{"compound": "Sn2SeS3", "space_group": "Cm", "method": "r2SCAN", "refractive index n for polarisation along θ = 62° from z, φ = 0° from x": 2.380, "index of refraction for c-polarized light": 2.837, "n (E ∥ b)": 2.846}
{"compound": "Sc4InSbN2", "space_group": "P-6m2", "system": "121Sb Mössbauer spectrum", "method": "r2SCAN", "antimony isomer shift referenced to InSb [mm/s]": -0.39, "eQV_zz(Sb) [mm/s]": 13.44, "principal component of the electric field gradient at the antimony site [×10²¹ V/m²]": -30.7, "quadrupole asymmetry parameter for antimony": 0.00}
{"compound": "CsK2PuCl6", "space_group": "R3", "method": "HSE06", "computed Eg (direct) [eV]": 3.77}
{"compound": "PaO2", "space_group": "Fm-3m", "method": "r2SCAN", "interband imaginary permittivity ε″ at 3 eV": 0.37, "interband imaginary permittivity ε″ at 5 eV": 0.41}
{"compound": "Ba2PaZrO6", "space_group": "P4/mmm", "method": "r2SCAN", "interband imaginary permittivity ε″ at 3 eV": 0.31, "interband imaginary permittivity ε″ at 5 eV": 0.37}
{"compound": "Zr5Ir6Zn", "space_group": "Immm", "method": "r2SCAN", "formation enthalpy [eV/atom]": -0.83}
{"compound": "HgGa4Sb4Te", "space_group": "R3m", "system": "hole carriers", "method": "r2SCAN+SOC", "remark": "The undoped crystal's own electrons and holes change the coefficient by 10 μV/K or more up to 10¹⁸ per cm³ at 300 K, up to 10¹⁹ at 600 K and up to 10¹⁹ at 900 K, and the second set's often at heavier doping and lower temperature too. Those values, of which some even have their sign reversed, hang on the gap, and on giving electrons and holes the same relaxation time. r2SCAN can close a real gap. HSE06 gives these bands a gap of 0.34 eV", "Seebeck coefficient (1e+18 cm⁻³ doping, 900 K) [μV/K]": -149, "Seebeck coefficient (1e+20 cm⁻³ doping, 900 K) [μV/K]": 153}
{"compound": "MoSn3", "space_group": "P42/mnm", "method": "PBEsol", "shear modulus G [GPa]": 43, "modulus of elasticity [GPa]": 112}
{"compound": "CaMgHf2O6", "space_group": "P42/nmc", "system": "(100)-oriented surface", "method": "r2SCAN", "surface energy γ [J m⁻²]": 1.45}
{"compound": "Rb3PmTb2Se6", "space_group": "C2/m", "method": "r2SCAN+rVV10", "remark": "4f levels left out", "computed E_gap [eV]": 2.20}
{"compound": "MgHf2Ag", "space_group": "P4mm", "method": "r2SCAN", "interband imaginary permittivity ε″ at 0.5 eV": 29, "interband imaginary permittivity ε″ at 0.75 eV": 34, "interband imaginary permittivity ε″ at 1 eV": 31, "interband imaginary permittivity ε″ at 1.25 eV": 30, "interband imaginary permittivity ε″ at 1.5 eV": 33, "interband imaginary permittivity ε″ at 2 eV": 25}
{"compound": "MgHg3Se4", "space_group": "P-43m", "system": "interstitial H", "method": "DD-RSH-CAM", "(+/0) thermodynamic transition level above the valence band edge [eV]": 1.04, "(+/0) thermodynamic transition level below the conduction band edge [eV]": 0.00}
{"compound": "TlCuMg24Cd6S32", "space_group": "P-43m", "method": "r2SCANh", "magnetic moment per atom [μ_B/atom]": 0.00}
{"compound": "Ca3NiZn3", "space_group": "C2/m", "method": "r2SCAN", "unscreened plasma energy of the conduction electrons [eV]": 3.50, "smallest eigenvalue of the unscreened plasma frequency tensor [eV]": 2.71, "ħω of the lowest plasmon [eV]": 11.05, "plasmonic quality factor −ε1/ε2 at 633 nm": 0.76, "fraction of incident sunlight absorbed by an opaque specimen [%]": 31, "T_lum (film thickness 10 nm) [%]": 36}
{"compound": "Rb3PO3S", "space_group": "R3c", "method": "r2SCAN", "mean Bader effective charge QB of Rb [e]": 0.85, "mean Bader effective charge QB of P [e]": 3.38, "mean Bader effective charge QB of O [e]": -1.59, "mean Bader effective charge QB of S [e]": -1.17}
{"compound": "Ba3Sc2F12", "space_group": "P4/mbm", "method": "r2SCAN", "K/μ": 2.28, "longitudinal speed of sound [km s⁻¹]": 4.70, "vt [km s⁻¹]": 2.47, "mean sound speed [km s⁻¹]": 2.77, "Debye temperature θD [K]": 336, "theoretical minimum κL [W/(m·K)]": 0.89}
{"compound": "PrNi5", "space_group": "P6/mmm", "method": "r2SCAN", "remark": "metallic, and in good metals electrons carry most of the heat", "K/μ": 2.24, "longitudinal speed of sound [km s⁻¹]": 5.30, "vt [km s⁻¹]": 2.80, "mean sound speed [km s⁻¹]": 3.13, "Debye temperature θD [K]": 388, "theoretical minimum κL [W/(m·K)]": 1.1, "experimental value": "Debye temperature 230 K (hexagonal)"}
{"compound": "Cs2KNp3S8", "space_group": "R3m", "method": "r2SCAN+rVV10", "Np–S nearest-neighbor distance [Å]": 2.63, "K–S nearest-neighbor distance [Å]": 3.08, "Cs–S nearest-neighbor distance [Å]": 3.28}
{"compound": "Y4ScPd5", "space_group": "P4/mmm", "method": "r2SCAN", "average QTAIM atomic volume of Y [Å³]": 15.4, "average QTAIM atomic volume of Sc [Å³]": 11.3, "average QTAIM atomic volume of Pd [Å³]": 26.8}
{"compound": "Tl2CdSiS4", "space_group": "I-42m", "method": "MACE-MPA-0 (machine-learned potential)", "C44 [GPa]": 5.91, "isotropic Poisson ratio (VRH)": 0.334, "longitudinal wave velocity of the polycrystalline aggregate [km s⁻¹]": 2.722, "polycrystalline shear wave velocity [km s⁻¹]": 1.359, "elastic-constant Debye temperature TD [K]": 153.1}
{"compound": "CaZnSiO4·H2O", "space_group": "Cc", "method": "r2SCAN", "C46 [GPa]": -2.2}
{"compound": "Co6Sn2B", "space_group": "Fm-3m", "method": "r2SCAN", "compression modulus [GPa]": 167}
{"compound": "Mn2(AsO4)(OH)", "space_group": "Pnnm", "method": "r2SCAN+U", "principal component of the electric field gradient at the hydrogen site [×10²¹ V/m²]": 4.31, "quadrupole asymmetry parameter for hydrogen": 0.02, "magnitude of the H quadrupole coupling constant [MHz]": 0.298, "highest zero-field quadrupole resonance frequency of the H nuclei [MHz]": 0.225, "principal component of the electric field gradient at the arsenic site [×10²¹ V/m²]": -1.64, "quadrupole asymmetry parameter for arsenic": 0.92}
{"compound": "RbICl2 (rubidium dichloroiodate)", "space_group": "P63/mmc", "method": "PET-OMAD-S+D3(BJ) (machine-learned potential)", "remark": "without LO-TO splitting", "maximum zone-center phonon frequency (no LO-TO splitting) [cm^-1]": 292}